Task: estimate the PBEsol+DMFT result for tetragonal ZrTi2N3 (I4/mmm) (-1.5% uniaxial strain along [110]).
Answer: maximum dynamically screened moment of a d shell in the paramagnetic state 0.084 μ_B, largest equal-time local magnetic moment of any d shell 1.440 μ_B and ratio of the quasiparticle effective mass to the band mass 1.177

Task: estimate the PBEsol+DMFT result for rhombohedral MnSc2O (R3m).
Answer: maximum dynamically screened moment of a d shell in the paramagnetic state 3.384 μ_B and largest equal-time local magnetic moment of any d shell 3.577 μ_B

Q: What does PBEsol+DMFT give for orthorhombic AgCoF4 (Cmmm)?
A: The maximum dynamically screened moment of a d shell in the paramagnetic state is 2.856 μ_B and the largest equal-time local magnetic moment of any d shell is 2.883 μ_B.

Task: estimate the PBEsol+DMFT result for orthorhombic Mo2AsP (Pmm2).
Answer: maximum dynamically screened moment of a d shell in the paramagnetic state 0.097 μ_B, largest equal-time local magnetic moment of any d shell 1.750 μ_B and ratio of the quasiparticle effective mass to the band mass 1.120

Task: estimate the PBEsol+DMFT result for hexagonal VSe2 (vanadium(IV) selenide) (P6_3mc) (on the lattice of TaSe2).
Answer: maximum dynamically screened moment of a d shell in the paramagnetic state 0.701 μ_B, largest equal-time local magnetic moment of any d shell 1.910 μ_B and ratio of the quasiparticle effective mass to the band mass 1.744

Task: estimate the PBEsol+DMFT result for hexagonal Mg3Rh2NiIn3 (P-62m).
Answer: maximum dynamically screened moment of a d shell in the paramagnetic state 0.052 μ_B, largest equal-time local magnetic moment of any d shell 1.043 μ_B and ratio of the quasiparticle effective mass to the band mass 1.101

Q: What does PBEsol+DMFT give for anti-rutile dititanium nitride?
A: The maximum dynamically screened moment of a d shell in the paramagnetic state is 0.082 μ_B, the largest equal-time local magnetic moment of any d shell is 1.561 μ_B and the ratio of the quasiparticle effective mass to the band mass is 1.185.

Task: estimate the PBEsol+DMFT result for orthorhombic Sc2TaFe2 (Cmmm).
Answer: maximum dynamically screened moment of a d shell in the paramagnetic state 0.175 μ_B, largest equal-time local magnetic moment of any d shell 1.682 μ_B and ratio of the quasiparticle effective mass to the band mass 1.145

Q: What does PBEsol+DMFT give for W substituting for La in T′-La2CuO4 (I4/mmm) (1 in 10)?
A: The maximum dynamically screened moment of a d shell in the paramagnetic state is 0.003 μ_B and the largest equal-time local magnetic moment of any d shell is 0.301 μ_B.

Q: What does PBEsol+DMFT give for cubic TiIr5 (F-43m) (on the lattice of TiCo5)?
A: The maximum dynamically screened moment of a d shell in the paramagnetic state is 0.076 μ_B, the largest equal-time local magnetic moment of any d shell is 1.604 μ_B and the ratio of the quasiparticle effective mass to the band mass is 1.014.

Task: estimate the PBEsol+DMFT result for orthorhombic CrV2CN2 (Fmmm) (+0.5% biaxial strain in the (001) plane).
Answer: maximum dynamically screened moment of a d shell in the paramagnetic state 0.887 μ_B, largest equal-time local magnetic moment of any d shell 2.057 μ_B and ratio of the quasiparticle effective mass to the band mass 1.720

Task: estimate the PBEsol+DMFT result for tetragonal TiNbSi (I4mm).
Answer: maximum dynamically screened moment of a d shell in the paramagnetic state 0.160 μ_B, largest equal-time local magnetic moment of any d shell 1.750 μ_B and ratio of the quasiparticle effective mass to the band mass 1.148